Calculated properties

With r2SCAN, we obtain for a (311)-oriented surface of thiospinel CoRh2S4 (terminated by 3 S over S) a work function of 5.27 eV.